* Ba1 Ca1 S2 (space group P6₃/mmc, No. 194): r²SCAN unit cell volume 220.6 Å³, number of formula units Z 2, volume per atom 27.57 Å³
* Nb8 Tl1 (space group Fmmm, No. 69): GGA-PBEsol unit cell volume 647.9 Å³, number of formula units Z 4
* AuVO3 (space group R-3): BLYP unit cell volume (hexagonal axes) 398.1 Å³, number of atoms in the cell 30
* C1 O2 (space group P2₁3, No. 198): GGA-PBEsol unit cell volume 272.7 Å³, number of atoms in the cell 24
* Mo1 O7 Sc1 V1 (space group P1̄, No. 2): r2SCAN+rVV10 unit cell volume 299.2 Å³, number of formula units Z 2
* Ag1 Li1 Sn1 Te2 (space group P4/nmm, No. 129): HSEsol unit cell volume (Z = 2) 255.4 Å³, volume per atom 25.54 Å³
* As2 Mg1 Sn1 (space group P3m1, No. 156): DFT-LDA unit cell volume 107.6 Å³, number of atoms in the cell 4
* As3 Ga4 In2 P3 (space group Cm, No. 8): PET-OMat-S (machine-learned potential) unit cell volume 577.3 Å³, number of formula units Z 2, volume per atom 24.05 Å³
* Co3 Fe1 (space group P6̄m2, No. 187): GGA-PBEsol unit cell volume 42.01 Å³, number of atoms in the cell 4
* Li1 Mn1 Sb1 (space group P3̄m1, No. 164): r²SCAN unit cell volume (6 atoms) 126.7 Å³
* Ge3 In4 O14 Si1 (space group R3̄m, No. 166): SevenNet-0+D3(BJ) (machine-learned potential) unit cell volume (hexagonal axes, 66 atoms) 693.7 Å³, volume per atom 10.51 Å³
* Li2 Mo1 O6 Ti1 (space group R3, No. 146): r2SCAN+rVV10 unit cell volume (hexagonal axes, Z = 3) 296.7 Å³
* Pt2GeSi (space group Pmma): GGA-PBE unit cell volume 125.0 Å³, number of atoms in the cell 8, volume per atom 15.63 Å³
* Al1 As1 Ga1 N1 (space group Pmm2, No. 25): GGA-PBE unit cell volume (4 atoms) 66.30 Å³
* B1 Ru3 (space group R3̄c, No. 167): r²SCAN unit cell volume (hexagonal axes, Z = 6) 294.0 Å³
* K1 Np1 O5 Zn1 (space group C2/c, No. 15): r²SCAN unit cell volume 506.6 Å³, number of formula units Z 4, volume per atom 15.83 Å³